[r2SCAN meta-GGA] Tb3CuAl3Ge2 [P-62m]: ε1 at 633 nm = 3.6, optical dielectric constant (imaginary part, 633 nm) = 26
[r2SCAN meta-GGA] rhombohedral VB3 [R-3m]: ε1 at 633 nm = -3.7, optical dielectric constant (imaginary part, 633 nm) = 15
[r2SCAN meta-GGA] TiMnAl6 [P4/mmm]: ε1 at 633 nm = 18, optical dielectric constant (imaginary part, 633 nm) = 31
[r²SCAN+rVV10] cubic La4As3 [I-43d]: ε1 at 633 nm = 2.4, optical dielectric constant (imaginary part, 633 nm) = 7.3